Simulation summary

Within r²SCAN+U, Mn5V4O12 (space group C2/c) is found to have a saturation magnetisation μ_0M_s of 0.15 T.
CuMnRuO$_6$ (space group P-31c) was studied in r²SCAN+U, where its saturation magnetisation μ_0M_s equals 0.52 T and its spin polarization P at the Fermi energy equals 100 %.
Within r²SCAN+U+rVV10, Be2MnI8 (space group C2/m) is found to have a saturation magnetisation μ_0M_s of 0.093 T and a spin polarization P at the Fermi energy of 90 %.
Ca$_2$Mn$_3$CuGe$_4$ (space group P-4m2) was studied in r2SCAN, where its saturation magnetisation μ_0M_s equals 0.25 T and its spin polarization P at the Fermi energy equals 6 %.
Within r2SCAN, MgNi$_{14}$Cu (space group Amm2) is found to have a saturation magnetisation μ_0M_s of 0.60 T and a spin polarization P at the Fermi energy of -69 %.
Within r2SCAN, MoPt12In3 (space group P4/mmm) is found to have a saturation magnetisation μ_0M_s of 0.033 T and a spin polarization P at the Fermi energy of 9 %.
K$_2$RhBr$_2$Cl$_4$ (space group I4/mmm) was studied in r²SCAN+rVV10, where its saturation magnetisation μ_0M_s equals 0.050 T and its spin polarization P at the Fermi energy equals -100 %.